Computed values

Crystal, Symmetry, Method, Conventional cell volume [Å³], Number of formula units Z
Ga2Y, "P6/mmm, no. 191", DFT (PBEsol), 60.54, 1